Calculated properties

We ran rev-vdW-DF2 on a neutral vacant Nb site (site 3 of 5) in Ta2Nb9 [C2/m, #12] (supercell size: 33 atoms) and found that its electronic density of states near the Fermi level (within about 0.4 eV) is 1.351 states/eV per atom.